First-principles data

When conduction electrons in Al2Zn3SeS5 (R3, No. 146) is calculated with HSE06 + SOC, the (S²σ/τ)_max at T = 300 K is 9.8 ×10¹⁰ W/(m K² s), the (S²σ/τ)_max at T = 600 K is 28 ×10¹⁰ W/(m K² s) and the (S²σ/τ)_max at T = 900 K is 44 ×10¹⁰ W/(m K² s).
When conduction electrons in WZn2MgN4 (I-42m, No. 121) is calculated with r²SCAN + SOC, the (S²σ/τ)_max at T = 300 K is 4.5 ×10¹⁰ W/(m K² s), the (S²σ/τ)_max at T = 600 K is 16 ×10¹⁰ W/(m K² s) and the (S²σ/τ)_max at T = 900 K is 31 ×10¹⁰ W/(m K² s).
When electrons in YTa3N6 (P21/m) is calculated with HSE06 + SOC, the (S²σ/τ)_max at T = 300 K is 5.0 ×10¹⁰ W/(m K² s), the (S²σ/τ)_max at T = 600 K is 12 ×10¹⁰ W/(m K² s) and the (S²σ/τ)_max at T = 900 K is 18 ×10¹⁰ W/(m K² s).
We ran r²SCAN + SOC on conduction electrons in ordered Cd0.875Zn0.125Te (F-43m, No. 216) and found that its (S²σ/τ)_max at T = 300 K is 1.2 ×10¹⁰ W/(m K² s), its (S²σ/τ)_max at T = 600 K is 3.2 ×10¹⁰ W/(m K² s) and its (S²σ/τ)_max at T = 900 K is 5.8 ×10¹⁰ W/(m K² s).
We ran HSE06 + SOC on electrons in Cu2ZnSiSe4 (Pmn21) and found that its (S²σ/τ)_max at T = 300 K is 3.3 ×10¹⁰ W/(m K² s), its (S²σ/τ)_max at T = 600 K is 14 ×10¹⁰ W/(m K² s) and its (S²σ/τ)_max at T = 900 K is 28 ×10¹⁰ W/(m K² s).
We ran HSE06 + SOC on hole carriers in ZnBiF5 (C2/c, No. 15) and found that its (S²σ/τ)_max at T = 300 K is 25 ×10¹⁰ W/(m K² s), its (S²σ/τ)_max at T = 600 K is 41 ×10¹⁰ W/(m K² s) and its (S²σ/τ)_max at T = 900 K is 50 ×10¹⁰ W/(m K² s).
When holes in Y3BiO7 (Cmcm) is calculated with r²SCAN + SOC, the (S²σ/τ)_max at T = 300 K is 7.2 ×10¹⁰ W/(m K² s), the (S²σ/τ)_max at T = 600 K is 16 ×10¹⁰ W/(m K² s) and the (S²σ/τ)_max at T = 900 K is 20 ×10¹⁰ W/(m K² s).
When hole carriers in Ag2BaGeTe3S (P1, No. 1) is calculated with HSE06 + SOC, the (S²σ/τ)_max at T = 300 K is 3.1 ×10¹⁰ W/(m K² s), the (S²σ/τ)_max at T = 600 K is 8.3 ×10¹⁰ W/(m K² s) and the (S²σ/τ)_max at T = 900 K is 15 ×10¹⁰ W/(m K² s).
When conduction electrons in In2Ca3As4 (Pnnm, No. 58) is calculated with HSE06 + SOC, the max. power factor/τ (Seebeck magnitude ≥ 100 μV/K, T = 300 K) is 1.2 ×10¹⁰ W/(m K² s).
When conduction electrons in HgAg2GeTe2Se2 (C2, No. 5) is calculated with HSE06 + SOC, the max. power factor/τ (Seebeck magnitude ≥ 100 μV/K, T = 300 K) is 1.1 ×10¹⁰ W/(m K² s) and the max. power factor/τ (Seebeck magnitude ≥ 100 μV/K, T = 600 K) is 4.0 ×10¹⁰ W/(m K² s).
When hole carriers in IrTbSi3 (I4mm, No. 107) is calculated with hybrid DFT (HSE06), the (S²σ/τ)_max at T = 300 K is 0.29 ×10¹⁰ W/(m K² s), the (S²σ/τ)_max at T = 600 K is 0.87 ×10¹⁰ W/(m K² s) and the (S²σ/τ)_max at T = 900 K is 1.2 ×10¹⁰ W/(m K² s).
When electrons in USb2O6 (C2/m) is calculated with HSE06 + SOC (remark: The electrons are so heavy that they may hop rather than move in bands, which the calculation assumes), the (S²σ/τ)_max at T = 300 K is 6.8 ×10¹⁰ W/(m K² s), the (S²σ/τ)_max at T = 600 K is 4.5 ×10¹⁰ W/(m K² s) and the (S²σ/τ)_max at T = 900 K is 3.6 ×10¹⁰ W/(m K² s).
We ran r²SCAN + SOC on conduction electrons in Sr2Te3O8 (C2/c, No. 15) and found that its (S²σ/τ)_max at T = 300 K is 12 ×10¹⁰ W/(m K² s).
When electrons in Cu3ScS3 (R-3) is calculated with HSE06 + SOC, the (S²σ/τ)_max at T = 300 K is 16 ×10¹⁰ W/(m K² s), the (S²σ/τ)_max at T = 600 K is 33 ×10¹⁰ W/(m K² s) and the (S²σ/τ)_max at T = 900 K is 44 ×10¹⁰ W/(m K² s).
When holes in BaGaH5 (P21) is calculated with HSE06 + SOC, the (S²σ/τ)_max at T = 300 K is 3.7 ×10¹⁰ W/(m K² s), the (S²σ/τ)_max at T = 600 K is 9.1 ×10¹⁰ W/(m K² s) and the (S²σ/τ)_max at T = 900 K is 14 ×10¹⁰ W/(m K² s).
When hole carriers in PtCdF6 (R-3, No. 148) is calculated with r²SCAN + SOC (remark: The holes are so heavy that they may hop rather than move in bands, which the calculation assumes), the (S²σ/τ)_max at T = 300 K is 5.6 ×10¹⁰ W/(m K² s), the (S²σ/τ)_max at T = 600 K is 3.4 ×10¹⁰ W/(m K² s) and the (S²σ/τ)_max at T = 900 K is 2.4 ×10¹⁰ W/(m K² s).
We ran HSE06 + SOC on holes in Cd2Si2As3P (C2) and found that its (S²σ/τ)_max at T = 300 K is 16 ×10¹⁰ W/(m K² s), its (S²σ/τ)_max at T = 600 K is 42 ×10¹⁰ W/(m K² s) and its (S²σ/τ)_max at T = 900 K is 62 ×10¹⁰ W/(m K² s).
We ran HSE06 + SOC on conduction electrons in AuNa2Sb (Cmcm, No. 63) and found that its (S²σ/τ)_max at T = 300 K is 6.0 ×10¹⁰ W/(m K² s), its (S²σ/τ)_max at T = 600 K is 20 ×10¹⁰ W/(m K² s) and its (S²σ/τ)_max at T = 900 K is 40 ×10¹⁰ W/(m K² s).
We ran HSE06 + SOC on conduction electrons in BiTeSe (C2/m, No. 12) and found that its max. power factor/τ (Seebeck magnitude ≥ 100 μV/K, T = 300 K) is 4.8 ×10¹⁰ W/(m K² s).
We ran HSE06 + SOC on hole carriers in La2TeS2 (P-3m1, No. 164) and found that its max. power factor/τ (Seebeck magnitude ≥ 100 μV/K, T = 300 K) is 7.2 ×10¹⁰ W/(m K² s).
We ran HSE06 + SOC on electrons in K2PdH4 (I4/mmm) and found that its (S²σ/τ)_max at T = 300 K is 7.2 ×10¹⁰ W/(m K² s), its (S²σ/τ)_max at T = 600 K is 25 ×10¹⁰ W/(m K² s) and its (S²σ/τ)_max at T = 900 K is 46 ×10¹⁰ W/(m K² s).
We ran r²SCAN + SOC on hole carriers in silver indium ditelluride (P-4m2, No. 115) (remark: The undoped crystal's own electrons and holes change the coefficient by 10 μV/K or more up to 10¹⁸ per cm³ at 300 K, up to 10¹⁹ at 600 K and up to 10²⁰ at 900 K, and the second set's often at heavier doping and lower temperature too. Those values, of which some even have their sign reversed, hang on the gap, and on giving electrons and holes the same relaxation time. r2SCAN usually makes a gap too narrow. HSE06 gives these bands a gap of 0.45 eV) and found that its max. power factor/τ (Seebeck magnitude ≥ 100 μV/K, T = 300 K) is 5.1 ×10¹⁰ W/(m K² s) and its max. power factor/τ (Seebeck magnitude ≥ 100 μV/K, T = 600 K) is 18 ×10¹⁰ W/(m K² s).
When conduction electrons in Sc2Sr3O6 (I4/mmm, No. 139) is calculated with HSE06 + SOC, the (S²σ/τ)_max at T = 300 K is 6.0 ×10¹⁰ W/(m K² s), the (S²σ/τ)_max at T = 600 K is 12 ×10¹⁰ W/(m K² s) and the (S²σ/τ)_max at T = 900 K is 18 ×10¹⁰ W/(m K² s).
When electrons in SnS2 (R-3m) is calculated with HSE06 + SOC, the (S²σ/τ)_max at T = 300 K is 14 ×10¹⁰ W/(m K² s), the (S²σ/τ)_max at T = 600 K is 41 ×10¹⁰ W/(m K² s) and the (S²σ/τ)_max at T = 900 K is 70 ×10¹⁰ W/(m K² s).